- Co$_{2}$FeGa(111) deposited on KSmS$_{2}$(0001): r2SCAN+rVV10 shortest interatomic distance across the interface 2.66 Å, interface dipole Δ 3.93 eV
- LaPS$_{4}$ (P2$_{1}$/m): HSE high-frequency relative permittivity 4.73, refraction index 2.17, birefringence Δn 0.271, below-bandgap Fresnel reflectance 0.137, electronic part of the polarisability (α$_{el}$) 19.9 Å³ per formula unit
- FeAlO(PO$_{4}$) (P2$_{1}$/c): r2SCAN+U average Fe Bader charge 1.52 e, average Al Bader charge 2.59 e, average P Bader charge 3.91 e, average O Bader charge -1.60 e
- Pd4SnSi3 (Pm): r²SCAN mean atoms-in-molecules (AIM) basin volume for Pd 17.5 Å3, mean atoms-in-molecules (AIM) basin volume for Sn 17.6 Å3, mean atoms-in-molecules (AIM) basin volume for Si 13.5 Å3
- Sc$_{2}$VAsO$_{8}$ (I$\bar{4}$): HSE (remark: doubtful) m$_{h}$* (harmonic average over directions) 2.465 mₑ
- Al$_{3}$BAs$_{4}$ (Cm): SevenNet-l3i5+D3(BJ) (machine-learned potential) Debye temperature (elastic) 352.5 K
- LaPdP(11$\bar{2}$0) surface (P6$_{3}$/mmc), thickness t = 8.5 Å: HISS surface ionization energy 3.41 eV
- Y$_{4}$C$_{7}$ (P2$_{1}$/c), P$_\text{C}$, at (0.21, 0.12, 0.95) on a 4e lattice site: HSE donor level (0/+) above E$_{v}$ 1.17 eV, donor level (0/+) below E$_{c}$ 0.01 eV
- Pt$_{2}$Ag$_{13}$ (P$\bar{1}$): r²SCAN electronic density of states at the Fermi level N(E$_{F}$) 0.25 per eV per atom
- TiMnRuAl (F$\bar{4}$3m): r²SCAN largest atomic magnetic moment 3.15 μB, μ_0M_s 0.00 T, magnitude of the spin polarization at the Fermi level 0.00 %, min(E$_{non}$-FM) − E$_{FM}$ -40 meV per magnetic atom
- Sr$_{2}$IrRuFe$_{2}$Sn$_{4}$ (C222): PET-OMat-S (machine-learned potential) cell volume per atom 22.7 Å³ per atom
- Ni$_{4}$BP (P4/mmm): r²SCAN mean atoms-in-molecules (AIM) basin volume for Ni 10.5 Å3, mean atoms-in-molecules (AIM) basin volume for B 8.1 Å3, mean atoms-in-molecules (AIM) basin volume for P 12.8 Å3